First-principles data

Task: estimate the r²SCAN+rVV10 result for the InGaZnO<sub>4</sub> (11-20) (R3m)/ZnPdF<sub>6</sub> (01-12) (R-3) interface.
Answer: W<sub>sep</sub> 0.767 J/m², minimum interfacial distance 1.84 Å and interface dipole barrier -1.36 eV

Task: estimate the r²SCAN+rVV10 result for the Ta (110) (Im-3m)/Bi<sub>2</sub>MoO<sub>6</sub> (100) (Pca2<sub>1</sub>) interface (remark: this method failed a lab check: work of separation).
Answer: W<sub>sep</sub> 3.49 J/m²